[PET-OMAD-S (machine-learned potential)] Li2PbNP in P4/mmm: conventional cell volume = 76.07 Å³, number of formula units Z = 1
[rMS-RPBEl] IrRu3 in #221: conventional cell volume = 54.46 Å³, number of atoms in the cell = 4
[MACE-MPA-0 (machine-learned potential)] CsBe4P3 in #123: conventional cell volume (Z = 1) = 136.0 Å³
[PET-MAD-S 1.6 (machine-learned potential)] HfTi5N6 in P-6m2: conventional cell volume (12 atoms) = 117.9 Å³, volume per atom = 9.827 Å³
[N12] Y2Ir2Li in #71: conventional cell volume (Z = 2) = 193.1 Å³
[PBEsol] Ag3In in I4/mmm: conventional cell volume = 141.8 Å³, number of formula units Z = 2
[PBEsol] Ti3CoNi2 in #71: conventional cell volume (12 atoms) = 158.2 Å³
[r²SCAN] Ni3ZnC in Pm-3m: conventional cell volume = 51.97 Å³, number of atoms in the cell = 5
[PBE] CaMgCuS3 in #189: conventional cell volume = 253.2 Å³, number of formula units Z = 2
[r²SCAN] Sr7Ag3 in #186: conventional cell volume (Z = 2) = 813.8 Å³
[PBEsol] Ta2WTi in P4/mmm: conventional cell volume = 67.22 Å³, number of formula units Z = 1
[HSE06] Ba2CuInS4 in #82: conventional cell volume = 417.4 Å³, number of atoms in the cell = 16